At the r²SCAN level, WTiN2 (P6_3/mmc) shows a volume of the conventional unit cell (Z = 2) of 78.32 Å³.
At the PET-MAD-S 1.6 (machine-learned potential) level, ordered NbAs0.5P0.5 (Imm2) shows a cell volume V of 134.1 Å³ and a number of atoms in the cell of 8.
According to r2SCAN+U+rVV10, CrF2 (Pna2_1) has a unit-cell volume (Z = 4) of 150.5 Å³.
According to r2SCAN+rVV10, PtNbSTe3 (P3m1) has a unit cell volume (6 atoms) of 154.6 Å³.
At the r2SCAN+rVV10 level, C28H32CdO9 (C2) shows a unit cell volume (140 atoms) of 1261 Å³ and a volume per atom of 9.010 Å³.
At the r²SCAN level, PdNbS2 (P6_3/mmc) shows a cell volume V (8 atoms) of 143.8 Å³.
At the r²SCAN level, Nb2LuB4 (Immm) shows a unit cell volume of 156.2 Å³ and a number of atoms in the cell of 14.
At the r²SCAN level, LaLuMgAl (F-43m) shows a unit cell volume (Z = 4) of 415.4 Å³.
According to PET-OMat-S (machine-learned potential), CuZn3MnZr (R3m) has a cell volume (hexagonal axes, 18 atoms) of 268.2 Å³.
According to r2SCAN+U, VIrZr10O24 (P1) has a volume of the unit cell of 418.0 Å³ and a number of formula units Z of 1.
At the r²SCAN level, Sc2CuZn2 (C2/m) shows a volume of the unit cell (20 atoms) of 350.2 Å³.
At the r²SCAN level, PdMgY2O5 (P2_1) shows a unit cell volume (Z = 4) of 482.8 Å³.
According to GGA-PBEsol, SnRuPb2O6 (P4/mmm) has a unit cell volume of 128.4 Å³, a number of atoms in the cell of 10 and a volume per atom of 12.84 Å³.
At the GGA-PBE level, CoB (Cmcm) shows a volume of the unit cell (Z = 4) of 62.44 Å³.
At the LDA level, SnPbGe2Si8 (P1) shows a unit cell volume of 263.9 Å³, a number of formula units Z of 1 and a volume per atom of 21.99 Å³.
According to r²SCAN, SrBaNCl (R3m) has a cell volume V (hexagonal axes, 12 atoms) of 303.3 Å³.
According to GGA-PBEsol, TaSe2 (P2_1/c) has a unit cell volume of 262.3 Å³ and a number of formula units Z of 4.
At the MACE-MPA-0 (machine-learned potential) level, Pb3HfZr2O9 (Cmmm) shows a volume of the conventional unit cell (Z = 2) of 443.0 Å³.
At the r²SCAN level, Ga3Hf6Sc2C4Br (P-6m2) shows a cell volume V (Z = 1) of 261.1 Å³.
According to SevenNet-0 (machine-learned potential), K4AgAuSbAs (Cm) has a unit cell volume of 527.9 Å³ and a number of formula units Z of 2.
According to GGA-PBEsol, Al2GaSb3 (I-4m2) has a conventional cell volume of 349.1 Å³ and a number of atoms in the cell of 12.
According to GGA-PBE, AuH (P6_3mc) has a cell volume V of 53.07 Å³ and a number of atoms in the cell of 4.
According to rev-vdW-DF2, W2HfO8 (P-3m1) has a unit cell volume of 178.2 Å³, a number of formula units Z of 1 and a volume per atom of 16.20 Å³.
At the r²SCAN level, In4AuPt3Sr2 (P-4m2) shows a volume of the unit cell (Z = 1) of 239.0 Å³.